crystal; space group; system; theory; remark; result; measured
LiTl(IO₃)₄; P1̄; -; r2SCAN+rVV10; -; "zz component of the Li electric-field-gradient tensor in its principal axis system -0.06 ×10²¹ V/m²; electric field gradient asymmetry η at the lithium nucleus 0.76; magnitude of CQ(Li) 0.058 MHz; position of the highest-frequency peak in the lithium NQR spectrum 0.031 MHz; zz component of the Tl electric-field-gradient tensor in its principal axis system -12.7 ×10²¹ V/m²; electric field gradient asymmetry η at the thallium nucleus 0.91"; -
beta-MnB; -; -; r2SCAN meta-GGA; -; "a-axis thermal pressure coefficient at room temperature 5.2 MPa/K; b-axis thermal pressure coefficient at room temperature 5.2 MPa/K; thermal pressure coefficient along the c axis at room temperature 5.7 MPa/K"; -
SrVRuAs₂; I4̄m2; -; r2SCAN meta-GGA; -; "zz component of the Sr electric-field-gradient tensor in its principal axis system -3.78 ×10²¹ V/m²; electric field gradient asymmetry η at the strontium nucleus 0.09; magnitude of CQ(Sr) 27.9 MHz; position of the highest-frequency peak in the strontium NQR spectrum 4.64 MHz; zz component of the V electric-field-gradient tensor in its principal axis system 3.19 ×10²¹ V/m²; electric field gradient asymmetry η at the vanadium nucleus 0.89"; -
HgCl2; Pnma; -; evGW0@r2SCAN; -; theoretical Eg (direct) 5.814 eV; band gap = 4.4 eV
Na₃SbS₂Se₂; Fmm2; -; PET-OMAD-S (machine-learned potential); -; lowest zone-center optical phonon frequency (negative if imaginary) 66.17 cm^-1; -
Th₃Al₂C₂; I4/mmm; (110) surface plane; r2SCAN meta-GGA; -; WF 3.1 eV; -
MgRh₂Cu; C2/m; -; r2SCAN meta-GGA; -; "plasma frequency 5.29 eV; square root of the mean-square Fermi velocity 4.69 ×10⁵ m/s; ρ·λ 9.33 ×10⁻¹⁶ Ω m²; lowest Drude plasma frequency 3.29 eV; largest principal plasma frequency 6.48 eV; best-axis ρλ 6.65 ×10⁻¹⁶ Ω m²"; -
Sr₂TmReO₆; Fm3̄m; -; r2SCAN meta-GGA; -; V/N 14 Å³ per atom; -
L12 LuAl₃; -; electrons; HSE06+SOC; -; "thermopower at room temperature for a doping level of 1e+18 cm⁻³ 1 uV/K; thermopower at room temperature for a doping level of 1e+19 cm⁻³ 1 uV/K; thermopower at room temperature for a doping level of 1e+20 cm⁻³ 1 uV/K; thermopower at room temperature for a doping level of 1e+21 cm⁻³ 1 uV/K"; -
CsTlPaCl₆; P3̄1c; -; r2SCAN+rVV10; -; "splitting between the top valence band and the next same-spin band 0.00 eV; ΔE to VB top of opposite spin 2.67 eV"; -
CsCdAs; C2/m; -; r2SCAN+D3(BJ); -; E_form -0.5 eV per atom; -
Rb₂PoTe₃O₁₂; R3̄m; -; r2SCAN meta-GGA; -; "effective mass of holes in the a–b plane 2.0 m₀; c-axis hole effective mass 3.5 m₀"; -
La4Se3S3; Pmc21; -; vdW-DF-C09; doubtful: it includes the strain energy of another functional's geometry; E_form -2.3 eV per atom; -
Y₄Rh₃Ga; Pmm2; -; r2SCAN meta-GGA; -; "absorption cross section per unit volume of a small sphere in water from 400 to 700 nm 17 μm²/μm³; absorption cross section per unit volume of a small sphere in water from 700 to 1350 nm 4.4 μm²/μm³"; -
ordered ZrTaSe₀.₇₅S₀.₂₅; I4mm; -; r2SCAN+D3(BJ); -; lowest zone-center optical phonon frequency (negative if imaginary) 67.50 cm^-1; -
NdCo12B6; R-3m; -; r2SCAN meta-GGA; -; "elastic modulus c11 370 GPa; elastic modulus c12 149 GPa; elastic modulus c13 123 GPa; elastic modulus c33 395 GPa; elastic modulus c44 130 GPa; elastic modulus c14 -19.9 GPa"; -
diamond cubic Si; Fd-3m; In on Si's site next to Zn on Si's site; HSE06 hybrid DFT; shallow levels aren't counted; "upper limit of the stable charge-state range 0 e; lowest stable q -1 e"; -
HfNb₂Pd₉; I4/mmm; -; r2SCAN meta-GGA; -; "reflectivity (450 nm) 59 %; reflectivity (550 nm) 54 %; reflectivity (633 nm) 54 %; reflectivity (650 nm) 53 %"; -
a-(HfO₂)₀.₇₈₇(Y₂O₃)₀.₁₂₄(SrO)₀.₀₉; -; -; r2SCAN+rVV10; a learned potential made the glass; mass density 8.18 g/cc; -
Mn₃PtPdNi₇; Pmmm; -; SevenNet-l3i5 (machine-learned potential); -; lowest zone-center optical phonon frequency (negative if imaginary) 78.01 cm^-1; -
Cr₆Rh₅Pt; Immm; -; r2SCAN meta-GGA; -; theoretical Eg (with SOC) 0.00 eV; -
Sr₂BiGeS₅; Cmc2₁; (100) surface plane, Sr₂BiGeS₅-terminated, with Sr₂BiGeS₅ beneath; r2SCAN+rVV10; -; WF 4.6 eV; -
a-Si₀.₅₃B₀.₄₇O₁.₁₈N₀.₃₉; -; -; r2SCAN+rVV10; "a learned potential made the glass; the cells have voids"; "speed of sound (longitudinal) 6.43 km/s; transverse sound velocity 3.70 km/s"; -
Mo₂O₄(P₂O₇); Pc; -; r2SCAN+U; -; bulk modulus B 58 GPa; -
Ba₆PdSe₅; C2/m; -; r2SCAN+rVV10; -; "Ba a-axis RMS displacement at 298 K 0.109 Å; RMS atomic displacement (Ba, b axis, 298 K) 0.109 Å; 298 K rms displacement ⟨u_c²⟩^(1/2) of barium atoms 0.109 Å; Pd a-axis RMS displacement at 298 K 0.139 Å; RMS atomic displacement (Pd, b axis, 298 K) 0.139 Å; 298 K rms displacement ⟨u_c²⟩^(1/2) of palladium atoms 0.140 Å"; -
Cd₂SnAs₄; Pnma; at 300 K; r2SCAN+rVV10; -; "κph 2.6 W m⁻¹ K⁻¹; lattice thermal conductivity without isotope scattering 2.7 W m⁻¹ K⁻¹; lattice thermal conductivity at a grain size of 100 nm 1.4 W m⁻¹ K⁻¹; thermal diffusivity due to phonons 1.7 mm²/s; isochoric heat capacity Cv 1.53 MJ/(m³ K); anharmonic linewidth/frequency (heat-capacity-weighted, %) 1.8"; -
Sc₃Au₉Zn₂; Immm; -; r2SCAN meta-GGA; -; ρλ product along the least favorable axis 20.9 ×10⁻¹⁶ Ω m²; -
Fe2CoB2; P4/mbm; -; r2SCAN meta-GGA; -; V/N 9 Å³ per atom; -
a-O₇₁.₄₃Ta₂₈.₅₇; -; H interstitial, mean over sites, Fermi level at the valence band's top, against H2 molecules; HSE06 hybrid DFT; "this method failed its lab check; a learned potential made the glass"; "ΔHf of the defect, charge state +1 -3.74 eV; ΔHf of the defect, charge state -1 4.58 eV"; -
Cs₂Sr₂BiAs; P4mm; -; PET-OMAD-S (machine-learned potential); -; V/N 44 Å³ per atom; -
ScS2; C2/m; -; r2SCAN meta-GGA; -; "lowest zone-center optical phonon frequency (negative if imaginary) 116.5 cm^-1; average high-frequency dielectric constant 8.010; isotropically averaged refractive index n(λ → ∞) 2.830"; -
Ba₃In₂O₅F₂; I4/mmm; -; r2SCAN meta-GGA; -; "ratio of bulk to shear moduli (K/G) 2.50; longitudinal acoustic velocity 4.88 km/s; S-wave velocity VS 2.49 km/s; Debye-averaged speed of sound 2.79 km/s; Debye temperature 325 K; minimum lattice thermal conductivity 0.84 W m⁻¹ K⁻¹"; -